First-principles data

Boltzmann equation in r²SCAN predicts that Sr4RuO6 (R-3c) (remark: without scattering by spins) has a ratio of the best direction's lattice thermal conductivity to the worst's at 300 K by the Boltzmann equation in r2SCAN of 1.29, a lattice thermal conductivity in its worst direction at 300 K by the Boltzmann equation in r2SCAN of 3.88 W/(m K) and a mean lattice thermal conductivity in r2SCAN at 300 K of 4.26 W/(m K).
Boltzmann equation in r²SCAN predicts that Cu3In3SiSe8 (P-4, #81) has a ratio of the best direction's lattice thermal conductivity to the worst's at 300 K by the Boltzmann equation in r2SCAN of 1.05, a lattice thermal conductivity in its worst direction at 300 K by the Boltzmann equation in r2SCAN of 4.09 W/(m K), a mean width of the phonons, as a share of their frequency, in r2SCAN at 300 K of 2.6 % and a mean lattice thermal conductivity at 300 K by the Boltzmann equation in r2SCAN of 4.16 W/(m K).
Boltzmann equation in r²SCAN predicts that MgZn2Te3 (Cc, #9) has a ratio of the best direction's lattice thermal conductivity to the worst's at 300 K by the Boltzmann equation in r2SCAN of 1.10, a lattice thermal conductivity in r2SCAN at 300 K in the worst direction of 11.6 W/(m K), a mean width of the phonons, as a share of their frequency, at 300 K by the Boltzmann equation in r2SCAN of 0.98 % and a mean lattice thermal conductivity at 300 K by the Boltzmann equation in r2SCAN of 12.03 W/(m K).
Boltzmann equation in r²SCAN predicts that Ti6Ga2O (Fm-3m) has a ratio of the best direction's lattice thermal conductivity to the worst's at 300 K by the Boltzmann equation in r2SCAN of 1.00, a lattice thermal conductivity in its worst direction at 300 K by the Boltzmann equation in r2SCAN of 12.89 W/(m K), a mean width of the phonons, as a share of their frequency, in r2SCAN at 300 K of 0.8 % and a mean lattice thermal conductivity at 300 K by the Boltzmann equation in r2SCAN of 12.89 W/(m K).